DFT results

Calculations on AlIn2RhSc3Ge2 (Amm2) with r²SCAN yield a cell volume per atom of 19 A^3/atom.
With HSE12, we obtain for BiLi2Rb4Sb (Amm2) (uniaxially strained by -3% along [001]) a cell volume per atom of 40 A^3/atom.
Calculations on Ge3As6S (C2/m) with r2SCAN+rVV10 yield a cell volume per atom of 24 A^3/atom.
With r²SCAN, we obtain for Sr3SnS4 (I-43m) a cell volume per atom of 27 A^3/atom.
Calculations on Bi2GeS4 (Pnma) with r2SCAN+rVV10 yield a cell volume per atom of 25 A^3/atom.
Calculations on RuFeCo2S5 (P21) with r2SCAN+rVV10 yield a cell volume per atom of 15 A^3/atom.
Calculations on GaNiTa (Cmcm) (biaxially strained by -3% in the (010) plane) with MACE-MPA-0 (machine-learned potential) yield a cell volume per atom of 14 A^3/atom.
Calculations on ZrCuPO5 (C2/c) with GGA-PBEsol yield a cell volume per atom of 13 A^3/atom.